{"compound": "Hf4NiRh", "space_group": "I422, No. 97", "method": "r2SCAN meta-GGA", "real permittivity ε′ at 633 nm": -4.8, "imaginary part of the dielectric constant at a wavelength of 633 nm": 20}
{"compound": "CrGe", "space_group": "P213, No. 198", "method": "r2SCAN meta-GGA", "lowest ω_opt(Γ) (< 0 if imaginary) [cm-1]": 119.6}
{"compound": "CsAuSe2", "space_group": "P4/mbm, No. 127", "method": "MACE-MPA-0 (machine-learned potential)", "elastic stiffness coefficient c11 [GPa]": 16.89, "elastic stiffness coefficient c12 [GPa]": 16.61, "elastic stiffness coefficient c13 [GPa]": 9.16, "elastic stiffness coefficient c33 [GPa]": 81.93, "elastic stiffness coefficient c44 [GPa]": 6.22, "maximum zone-centre phonon frequency ω_max of the modelled cell [cm-1]": 214.2}
{"compound": "pyrochlore Hg2Ni2SF6", "method": "r2SCAN+U", "magnitude of the spin contribution to the nickel magnetic moment in the presence of SOC [Bohr magnetons]": 1.76}
{"compound": "Ni2RhCuN", "space_group": "P4/mmm, No. 123", "method": "r2SCAN meta-GGA", "mean atomic volume [A^3/atom]": 11.0}
{"compound": "InSe", "space_group": "C2/m, No. 12", "system": "(40-3) surface plane", "method": "r2SCAN+rVV10", "remark": "may be polar", "E_surf [J/m^2]": 0.42}
{"compound": "MgNi2Si2", "space_group": "Cmcm, No. 63", "method": "r2SCAN meta-GGA", "ΔHf [eV/atom]": -0.41}
{"compound": "tetragonal CdZnTe2(001) [zincblende (100)]/tetragonal CuAlTe2(001), fit 2", "method": "r2SCAN+rVV10 with dielectric-dependent hybrid r2SCAN band edges", "remark": "not checked against measurements", "VBM of CdZnTe2 relative to CuAlTe2 [eV]": -0.41, "CBM of CdZnTe2 relative to CuAlTe2 [eV]": -0.84}
{"compound": "C19H8AuCl10Tl", "space_group": "P-1, No. 2", "method": "r2SCAN+rVV10", "mean atomic volume [A^3/atom]": 15.0}
{"compound": "Y5ScAs6", "space_group": "C2/m, No. 12", "method": "r2SCAN meta-GGA", "ε″ (interband, 3 eV)": 10, "ε″ (interband, 5 eV)": 9.4}
{"compound": "Sr2CaAl2Sb4", "space_group": "C2/m, No. 12", "method": "r2SCAN+rVV10", "solar absorptance of an opaque sample [%]": 62, "luminous transmittance of a 10 nm thick film [%]": 36, "bandwidth of hyperbolic dispersion [eV]": 0.00, "mean imaginary dielectric constant ε₂ due to interband transitions at wavelengths of 800 to 2500 nm": 2.3}
{"compound": "MgNi4O8", "space_group": "R-3m, No. 166", "system": "(10-14) surface plane, terminated by a half-occupied layer of Ni, with 2 O beneath", "method": "r2SCAN+U", "local magnetic moment of the topmost Ni atoms [Bohr magnetons]": 0.08}
{"compound": "CaCu2Zn3", "space_group": "P6/mmm", "method": "r2SCAN meta-GGA", "plasma frequency ωp [eV]": 6.49, "root-mean-square Fermi velocity [×10⁵ m/s]": 8.40, "λ × ρ0 [×10⁻¹⁶ Ω m²]": 10.7, "ωp,min [eV]": 5.82, "maximum Drude plasma frequency [eV]": 7.67, "electrical resistivity times electron mean free path (ρ·λ) for transport along the best axis [×10⁻¹⁶ Ω m²]": 7.99}
{"compound": "Cu2TlAlSeS3", "space_group": "P1, No. 1", "method": "GGA-PBEsol", "arithmetic mean of the Voigt and Reuss shear moduli [GPa]": 26.50, "Hill-averaged Young's modulus [GPa]": 70.95, "maximum zone-centre phonon frequency ω_max of the modelled cell [cm-1]": 406.1, "mixing energy relative to Cu2TlAlSe4 and Cu2TlAlS4 in the I-4 structure [meV/atom]": 2.230, "νH": 0.339, "polycrystalline P-wave velocity [km s⁻¹]": 4.493}
{"compound": "Ag5Zn6", "space_group": "Immm, No. 71", "method": "r2SCAN meta-GGA", "n(Ag 4d) per atom summed over filled states": 9.9, "occupied Ag 4d band centre relative to EF [eV]": -5.42, "n(Zn 3d) per atom summed over filled states": 10, "occupied Zn 3d band centre relative to EF [eV]": -7.77}
{"compound": "CdIn4I6", "space_group": "P4/mnc, No. 128", "method": "r2SCAN+rVV10", "pressure coefficient of the highest-frequency mode [cm-1/GPa]": 5.4, "γi of the highest-frequency mode": 0.70, "lowest mode Grüneisen parameter γi, excluding modes below 50 cm-1": 0.7, "bulk modulus (K) [GPa]": 19}
{"compound": "Y5ZrZn6", "space_group": "Cmmm", "method": "r2SCAN meta-GGA", "remark": "metallic, and in good metals electrons carry most of the heat", "B/G": 1.89, "longitudinal wave velocity [km s⁻¹]": 4.54, "transverse wave speed cT [km s⁻¹]": 2.53, "average elastic wave velocity vm [km s⁻¹]": 2.81, "Debye temperature θD [K]": 300, "amorphous limit of the lattice thermal conductivity [W m-1 K-1]": 0.68}
{"compound": "LiCoSe2", "space_group": "R-3m", "method": "GGA-PBEsol", "mean atomic volume [A^3/atom]": 16.4}
{"compound": "SrAg2SiSe2S2", "space_group": "C2", "method": "r2SCAN meta-GGA", "avg. Bader vol. (Ag) [Å³]": 21.3, "avg. Bader vol. (Sr) [Å³]": 20.1, "avg. Bader vol. (Si) [Å³]": 6.8, "avg. Bader vol. (Se) [Å³]": 31.4, "avg. Bader vol. (S) [Å³]": 28.2}
{"compound": "SrCa4Zn2", "space_group": "P21/m, No. 11", "method": "r2SCAN meta-GGA", "magnetic moment per atom [Bohr magnetons per atom]": 0.05}
{"compound": "In7P5As2", "space_group": "R3m, No. 160", "method": "HSE06 hybrid DFT", "calculated bandgap [eV]": 0.87}
{"compound": "BaSrLuAsO6", "space_group": "F-43m, No. 216", "method": "r2SCAN+D3(BJ)-ATM", "average electronic part of the relative permittivity": 4.046, "orientationally averaged refractive index in the long-wavelength limit": 2.011, "ne − no": 0.000}
{"compound": "Sb2Te2Se", "space_group": "R3m, No. 160", "method": "r2SCAN + spin-orbit coupling", "remark": "The undoped crystal's own electrons and holes change the coefficient by 10 μV/K or more up to 10¹⁸ per cm³ at 300 K, up to 10¹⁹ at 600 K and up to 10²⁰ at 900 K, and the second set's often at heavier doping and lower temperature too. Those values hang on the gap, and on giving electrons and holes the same relaxation time. r2SCAN usually makes a gap too narrow. HSE06 gives these bands a gap of 0.28 eV", "intrinsic a-axis conductivity per unit relaxation time (σa/τ) at T = 600 K [×10¹⁸ per Ω m s]": 0.89, "intrinsic a-axis conductivity per unit relaxation time (σa/τ) at T = 900 K [×10¹⁸ per Ω m s]": 3.4, "c-axis electrical conductivity per relaxation time σ/τ of the undoped material at 600 K [×10¹⁸ per Ω m s]": 0.28, "c-axis electrical conductivity per relaxation time σ/τ of the undoped material at 900 K [×10¹⁸ per Ω m s]": 1.3}
{"compound": "FrSr2Ta3O10", "space_group": "P4/mmm, No. 123", "method": "r2SCAN meta-GGA", "mean atomic volume [A^3/atom]": 15.1}
{"compound": "Fe6Al5Ge", "space_group": "P2/m, No. 10", "method": "r2SCAN meta-GGA", "ΔHf [eV/atom]": -0.15}
{"compound": "RbNpVBr6", "space_group": "P-31c, No. 163", "method": "r2SCAN+U", "magnitude of the spin contribution to the neptunium magnetic moment in the presence of SOC [Bohr magnetons]": 3.65, "magnitude of the spin contribution to the vanadium magnetic moment in the presence of SOC [Bohr magnetons]": 2.61, "total spin moment (SOC included) [μB per formula unit]": 6.88}
{"compound": "Ac2(CN2)Se2", "space_group": "C2/m, No. 12", "method": "r2SCAN meta-GGA", "hole effective mass at 2° from the normal to the bc plane [m_0]": 0.63, "m*h,b [m_0]": 1.5, "mh* (2° from c) [m_0]": 5.2}
{"compound": "Ta2S", "space_group": "P4/nmm, No. 129", "method": "rev-vdW-DF2", "mean density of states in a window of roughly ±0.4 eV centred on EF [states/eV per atom]": 0.511}
{"compound": "CuAlSnS4", "space_group": "Imma, No. 74", "method": "r2SCAN meta-GGA", "size of the Al NMR quadrupolar coupling CQ [MHz]": 0.821, "Al NQR frequency ν_NQR (highest line) [MHz]": 0.227, "electric field gradient Vzz at Sn [×10²¹ V/m²]": -2.46, "EFG asymmetry (Sn)": 0.40}
{"compound": "LaBSiO5 stillwellite", "space_group": "P31, No. 144", "system": "neutral Si self-interstitial, 24-atom simulation cell, with respect to the elemental phases", "method": "AM05", "remark": "doubtful: it includes the strain energy of another functional's geometry", "formation energy [eV]": 4.83}
{"compound": "BaAl2SiS6", "space_group": "P1, No. 1", "method": "r2SCAN meta-GGA", "band gap pressure coefficient [meV/GPa]": -89.2, "calculated band-gap deformation potential dE_g/d ln V [eV]": 3.26, "calculated volume deformation potential of the minimum direct band gap [eV]": 3.10, "bulk modulus under hydrostatic loading [GPa]": 36.6}
{"compound": "rhombohedral CaPtF6(11-20)/tetragonal PbBrF(001)", "method": "r2SCAN+rVV10 with HSE06 band edges", "VBM of CaPtF6 relative to PbBrF [eV]": -1.59}